Calculated properties

CaYSeS (space group R3m), (11-20) surface, 5.9 Å film / TM (remark: doubtful: it includes the strain energy of another functional's geometry) / surface energy 1.13 J/m2
CaCu5-type YCu5(30-31) (space group P6/mmm, hexagonal) / r²SCAN / surface energy 1.57 J/m2
ordered Ta0.125Nb0.875(100) (space group I4/mmm, tetragonal), 6.9 Å thick film / r²SCAN / surface energy 2.27 J/m2
WPt3 (space group Cm), (10-1) surface / r²SCAN / surface energy 2.45 J/m2
scandium sesquitelluride(010) (space group C2/m, monoclinic), 18.2 Å thick film / r²SCAN+SOC (remark: doubtful: it includes the strain energy of another functional's geometry) / surface energy 0.36 J/m2
Sr3Ru2O9 (space group R-3m), (10-14) surface / r²SCAN / surface energy 0.61 J/m2
CsMnVCl6(11-20) (space group P312, trigonal), 9.5 Å thick film / GGA-PBEsol / surface energy 0.18 J/m2
ZnGa6SiAs8(331) (space group F-43m, cubic) / r²SCAN (remark: may be polar) / surface energy 0.86 J/m2
TiNiGe half-Heusler(111), NM calculation / r²SCAN+rVV10 / surface energy 2.34 J/m2
NaGe2VO6 (space group C2/c), (100) surface, ending in half a plane of NaV over O / r²SCAN+U / surface energy 1.10 J/m2
TaCuGa2(212) (space group P4/mmm, tetragonal) / r²SCAN / surface energy 1.77 J/m2
LaNi2GeN (space group Cmcm), (100) surface, 5.5 Å film / PET-OMat-S (machine-learned potential) / surface energy 1.43 J/m2